Computed values

PtPdNi$_2$Si$_4$ (Pm, #6) by BLYP => unit cell volume (Z = 1) 118.4 Å³
TlInTe$_2$ (thallium indium ditelluride) (I$\bar{4}$2d, #122) by r²SCAN => unit cell volume 618.6 Å³, number of atoms in the cell 16, volume per atom 38.66 Å³
KTi2As2O (I4/mcm) by r²SCAN => unit cell volume (24 atoms) 489.8 Å³
CuPt-ordered InAlP2 (R3m) by MACE-MPA-0+D3(BJ) (machine-learned potential) => unit cell volume (hexagonal axes) 275.2 Å³, number of atoms in the cell 12